DFT results

According to PBEsol, Na3AsS4 (I-43m) has a volume of the unit cell (16 atoms) of 343.0 Å³.

According to rMS-RPBEl, antiperovskite Ba3SnO (Pm-3m) has a cell volume of 166.8 Å³, a number of formula units Z of 1 and a volume per atom of 33.36 Å³.

At the revPBE level, MgZn<sub>2</sub>S<sub>2</sub>Se (P3m1, no. 156) shows a unit cell volume (6 atoms) of 137.1 Å³ and a volume per atom of 22.85 Å³.

According to WC, Ba<sub>5</sub>Bi<sub>2</sub>O<sub>2</sub> (P4/mmm, no. 123) has a volume of the unit cell (9 atoms) of 300.5 Å³ and a volume per atom of 33.39 Å³.

At the optB86b-vdW level, Be2Ge2P3Sb (C2) shows a conventional cell volume of 309.4 Å³ and a number of formula units Z of 2.

At the PBEsol level, InAl3N3As (Pm) shows a unit cell volume of 113.1 Å³ and a number of atoms in the cell of 8.

According to PBEsol, ScGaN<sub>2</sub> (P3m1, no. 156) has a conventional cell volume (4 atoms) of 51.15 Å³.

At the r2SCAN+rVV10 level, HfHTeBr (R3m, no. 160) shows a unit cell volume (hexagonal axes, 12 atoms) of 249.6 Å³.

At the r2SCAN+rVV10 level, BaSb<sub>2</sub> (P2<sub>1</sub>/m, no. 11) shows a unit cell volume (6 atoms) of 211.7 Å³.

At the LDA level, Li2TiO3 (C2/c) shows a unit cell volume (24 atoms) of 197.5 Å³.

At the r2SCANh level, BiCuTe<sub>2</sub> (P3m1, no. 156) shows a cell volume V of 118.2 Å³ and a number of atoms in the cell of 4.

According to rigid-ion Morse (force field), Ba<sub>2</sub>SrZr<sub>3</sub>O<sub>9</sub> (Cmmm, no. 65) has a unit cell volume (30 atoms) of 439.3 Å³.

At the PBEsol level, Hf<sub>4</sub>Ru<sub>5</sub>Zn (P4/mmm, no. 123) shows a unit cell volume of 158.6 Å³ and a number of atoms in the cell of 10.

According to r2SCAN, Co<sub>8</sub>MnRh<sub>15</sub>S<sub>32</sub> (R-3m, no. 166) has a unit cell volume (hexagonal axes, Z = 3) of 2844 Å³.

At the PBEsol level, Ta<sub>2</sub>MoWCo<sub>8</sub> (P-4m2, no. 115) shows a unit cell volume of 143.6 Å³, a number of formula units Z of 1 and a volume per atom of 11.97 Å³.

At the PBE level, Au<sub>2</sub>PbP<sub>2</sub> (Cmcm, no. 63) shows a unit cell volume of 432.8 Å³, a number of atoms in the cell of 20 and a volume per atom of 21.64 Å³.